Simulation summary

Formula, Space group, Functional, Result
RhFeLa₂O₆, "R-3, #148", r2SCAN+U, DOS effective mass of electrons mde 7.46 m₀; minimum energy separation to the next conduction band for states near the CBM 0.04 eV; lightest principal electron mass 3.02 m₀; maximum directional electron effective mass 3.67 m₀; vertical energy gap from the conduction band edge to the next band up 0.17 eV; hole density-of-states effective mass 4.87 m₀
MnBr₂, "P-3m1, #164", r2SCAN+U, DOS effective mass of electrons mde 5.90 m₀; minimum energy separation to the next conduction band for states near the CBM 0.75 eV; lightest principal electron mass 1.11 m₀; vertical energy gap from the conduction band edge to the next band up 0.90 eV; hole density-of-states effective mass 5.10 m₀; minimum energy spacing between the highest and second-highest valence bands near the band edge 0.00 eV
Cs2NiVBr6, Fm-3m, r2SCAN+U+rVV10, DOS effective mass of electrons mde 2.24 m₀; minimum energy separation to the next conduction band for states near the CBM 0.13 eV; lightest principal electron mass 1.81 m₀; maximum directional electron effective mass 1.81 m₀; vertical energy gap from the conduction band edge to the next band up 0.23 eV; hole density-of-states effective mass 8.47 m₀
TlSe-type InTlS₂, "I4/mcm, #140", r2SCAN+rVV10, DOS effective mass of electrons mde 0.42 m₀; lightest principal electron mass 0.27 m₀; maximum directional electron effective mass 0.56 m₀; vertical energy gap from the conduction band edge to the next band up 2.10 eV; hole density-of-states effective mass 0.69 m₀; lowest hole effective mass in any crystal direction 0.43 m₀
CrCuS₂, "R3m, #160", r2SCAN+rVV10, DOS effective mass of electrons mde 8.20 m₀; lightest principal electron mass 1.56 m₀; maximum directional electron effective mass 32.3 m₀; vertical energy gap from the conduction band edge to the next band up 0.72 eV; hole density-of-states effective mass 1.64 m₀; lowest hole effective mass in any crystal direction 0.83 m₀
LiNbO3-type SnZnO₃, "R3c, #161", DFT (r2SCAN), DOS effective mass of electrons mde 0.23 m₀; lightest principal electron mass 0.23 m₀; maximum directional electron effective mass 0.23 m₀; vertical energy gap from the conduction band edge to the next band up 4.54 eV; hole density-of-states effective mass 7.32 m₀; lowest hole effective mass in any crystal direction 2.75 m₀
Cu2CdSiS4, Pmn21, DFT (r2SCAN), DOS effective mass of electrons mde 0.24 m₀; lightest principal electron mass 0.21 m₀; maximum directional electron effective mass 0.31 m₀; vertical energy gap from the conduction band edge to the next band up 0.73 eV; hole density-of-states effective mass 1.38 m₀; lowest hole effective mass in any crystal direction 0.59 m₀
GaInS₃, "R3m, #160", r2SCAN+rVV10, DOS effective mass of electrons mde 0.19 m₀; lightest principal electron mass 0.19 m₀; maximum directional electron effective mass 0.20 m₀; vertical energy gap from the conduction band edge to the next band up 1.80 eV; hole density-of-states effective mass 5.96 m₀; lowest hole effective mass in any crystal direction 0.89 m₀
alpha-TiNBr, "Pmmn, #59", r2SCAN+D4, DOS effective mass of electrons mde 1.26 m₀; minimum energy separation to the next conduction band for states near the CBM 1.26 eV; lightest principal electron mass 0.23 m₀; vertical energy gap from the conduction band edge to the next band up 1.38 eV; hole density-of-states effective mass 1.16 m₀; minimum energy spacing between the highest and second-highest valence bands near the band edge 0.17 eV
SrCu2O2, I41/amd, DFT (r2SCAN), DOS effective mass of electrons mde 0.45 m₀; lightest principal electron mass 0.43 m₀; maximum directional electron effective mass 0.55 m₀; vertical energy gap from the conduction band edge to the next band up 0.08 eV; hole density-of-states effective mass 3.39 m₀; lowest hole effective mass in any crystal direction 1.40 m₀
CuLuPbSe₃, "Cmcm, #63", DFT (r2SCAN), DOS effective mass of electrons mde 2.031 m₀; lightest principal electron mass 0.42 m₀; maximum directional electron effective mass 0.726 m₀; vertical energy gap from the conduction band edge to the next band up 0.85 eV; hole density-of-states effective mass 1.284 m₀; lowest hole effective mass in any crystal direction 0.448 m₀
LiAs, P212121, DFT (r2SCAN), DOS effective mass of electrons mde 0.89 m₀; lightest principal electron mass 0.54 m₀; maximum directional electron effective mass 0.87 m₀; vertical energy gap from the conduction band edge to the next band up 0.31 eV; hole density-of-states effective mass 1.20 m₀; lowest hole effective mass in any crystal direction 0.50 m₀
Al₃ScC₃, "P6₃/mmc, #194", r2SCAN+rVV10, DOS effective mass of electrons mde 1.11 m₀; lightest principal electron mass 0.31 m₀; maximum directional electron effective mass 0.80 m₀; vertical energy gap from the conduction band edge to the next band up 0.29 eV; hole density-of-states effective mass 0.55 m₀; lowest hole effective mass in any crystal direction 0.15 m₀
AlAgS₂, "P3m1, #156", r2SCAN+rVV10, DOS effective mass of electrons mde 0.54 m₀; lightest principal electron mass 0.34 m₀; maximum directional electron effective mass 0.35 m₀; vertical energy gap from the conduction band edge to the next band up 3.03 eV; hole density-of-states effective mass 3.58 m₀; lowest hole effective mass in any crystal direction 0.81 m₀
NbNS, Pmmn, r2SCAN+D4, DOS effective mass of electrons mde 1.59 m₀; minimum energy separation to the next conduction band for states near the CBM 0.16 eV; lightest principal electron mass 0.19 m₀; vertical energy gap from the conduction band edge to the next band up 0.25 eV; hole density-of-states effective mass 0.38 m₀; minimum energy spacing between the highest and second-highest valence bands near the band edge 0.26 eV
GaZn₂NaO₄, "Pmn2₁, #31", DFT (r2SCAN), DOS effective mass of electrons mde 0.28 m₀; lightest principal electron mass 0.28 m₀; maximum directional electron effective mass 0.29 m₀; vertical energy gap from the conduction band edge to the next band up 4.04 eV; hole density-of-states effective mass 2.89 m₀; lowest hole effective mass in any crystal direction 1.65 m₀